{"formula": "BaTeS3", "sg": "#62", "case": "(100) face, terminated by Te over 3 S", "xc": "r2SCAN+rVV10", "direction-averaged surface stress (tensile positive) [N/m]": 0.3}
{"formula": "ZnGa2Te2Se2", "sg": "#1", "case": "calculated at 300 K", "xc": "r2SCAN+rVV10", "κ_L along a [W/m·K]": 5.9, "phonon thermal conductivity along b [W/m·K]": 6.4, "c-axis lattice thermal conductivity [W/m·K]": 7.5}
{"formula": "ordered In0.5Ga0.5N", "sg": "#166", "case": "under biaxial strain of +0.8% in the (10-10) plane", "xc": "PET-OMAD-S (machine-learned potential)", "atomic volume [Å³/atom]": 11.1}
{"formula": "Tl2FeTiO6", "sg": "#146", "xc": "r2SCAN+U", "ρλ along the worst axis [×10⁻¹⁶ Ω m²]": 108}